{"compound": "Y15C19", "space_group": "P4/mnc, No. 128", "method": "r2SCAN meta-GGA", "E_above_hull [meV atom⁻¹]": 4, "crystal binding energy relative to isolated atoms [eV/atom]": 6.54, "DOS at EF [per eV per atom]": 0.25, "bare linear specific-heat coefficient γb [mJ/(mol K²)]": 20.1, "ρ [g/cm^3]": 5.01}
{"compound": "AlCoY2", "space_group": "P4/mmm, No. 123", "method": "PBEsol+DMFT", "electronic heat capacity coefficient [mJ/(mol K²)]": 19.640}
{"compound": "Zr4Hf3TiGe4", "space_group": "I-42m", "method": "PBEsol+DMFT", "electronic heat capacity coefficient [mJ/(mol K²)]": 21.04}
{"compound": "Al4Cu5Ni", "space_group": "P3m1, No. 156", "method": "PBEsol+DMFT", "electronic heat capacity coefficient [mJ/(mol K²)]": 14.18}
{"compound": "FeLaSi3", "space_group": "Fmm2, No. 42", "method": "PBEsol+DMFT", "electronic heat capacity coefficient [mJ/(mol K²)]": 5.695}
{"compound": "PdSn4", "method": "r2SCAN meta-GGA", "volume change vs. the unreacted elements [%]": -3.63, "heat of formation [kJ/mol]": -121.0, "reaction energy for formation from competing phases [kJ/mol]": 0.305, "E-modulus [GPa]": 69.3, "bulk modulus [GPa]": 65, "shear modulus (μ) [GPa]": 26}
{"compound": "CaMgP2O7", "space_group": "P-1", "method": "r2SCAN meta-GGA", "heat capacity at constant volume (50 K) [J/(mol K)]": 22, "heat capacity at constant volume (100 K) [J/(mol K)]": 68, "heat capacity at constant volume (200 K) [J/(mol K)]": 138, "heat capacity at constant volume (298 K) [J/(mol K)]": 178, "heat capacity at constant volume (600 K) [J/(mol K)]": 236, "heat capacity at constant volume (1000 K) [J/(mol K)]": 258}
{"compound": "EuSrTe2", "space_group": "R-3m, No. 166", "method": "r²SCAN+rVV10", "E_above_hull [meV atom⁻¹]": 6, "crystal binding energy relative to isolated atoms [eV/atom]": 4.34, "DOS at EF [per eV per atom]": 0.10, "bare linear specific-heat coefficient γb [mJ/(mol K²)]": 0.92, "ρ [g/cm^3]": 5.73, "ΔHf (incl. SOC) [eV/atom]": -1.990}